Compound; Space group; Method; Result
hexagonal Ti4InSiC2; P-6m2, hexagonal; r2SCAN meta-GGA; "volume of the unit cell 111.4 Å³; number of atoms in the cell 8"
tetragonal ErZrIr6; P4/mmm, tetragonal; r2SCAN meta-GGA; "volume of the unit cell 126.1 Å³; number of atoms in the cell 8; volume per atom 15.76 Å³"
orthorhombic CdMnSSe; Pmm2, orthorhombic; DFT (PBEsol); "volume of the unit cell 196.3 Å³; number of formula units Z 2; volume per atom 24.54 Å³"
orthorhombic Ga5NAs4; Imm2, orthorhombic; DFT (PBEsol); "volume of the unit cell (20 atoms) 399.6 Å³; volume per atom 19.98 Å³"
rhombohedral Nb2GaAl3; R-3m, rhombohedral; r2SCAN meta-GGA; "volume of the unit cell (hexagonal axes) 280.8 Å³; number of formula units Z 3; volume per atom 15.60 Å³"
monoclinic MgLi2SiS4; C2, monoclinic; r2SCAN meta-GGA; "volume of the unit cell 323.0 Å³; number of formula units Z 2"
monoclinic Y6NiS5; C2/m, monoclinic; r2SCAN meta-GGA; "volume of the unit cell 515.8 Å³; number of atoms in the cell 24"
orthorhombic Ba2PbSb2; Cmc2_1, orthorhombic; DFT (PBEsol); volume of the unit cell (Z = 4) 765.0 Å³
triclinic CuHg2GaTeSe2S; P1, triclinic; PET-OMat-S (machine-learned potential); "volume of the unit cell (8 atoms) 215.0 Å³; volume per atom 26.88 Å³"
monoclinic BiSbI2; C2/m, monoclinic; r2SCAN+rVV10; "volume of the unit cell (Z = 4) 637.9 Å³; volume per atom 39.87 Å³"
Pb2OSe; P4/nmm; r2SCAN meta-GGA; "volume of the unit cell 215.6 Å³; number of formula units Z 2"
orthorhombic Hf8O15; Imm2, orthorhombic; r2SCAN meta-GGA; volume of the unit cell (Z = 2) 526.7 Å³
tetragonal Ti2TaSb; P4/mmm, tetragonal; TPSS; volume of the unit cell (4 atoms) 71.24 Å³
orthorhombic Sb2WS6; Aea2, orthorhombic; DFT (PBEsol); "volume of the unit cell 827.8 Å³; number of formula units Z 4"
triclinic CoMn2Fe3(PO4)6; P1, triclinic; r2SCAN+U; "volume of the unit cell (Z = 1) 428.0 Å³; volume per atom 11.89 Å³"
Zr2Rh3Si; R-3m; r2SCAN meta-GGA; "volume of the unit cell (hexagonal axes, 18 atoms) 285.8 Å³; volume per atom 15.88 Å³"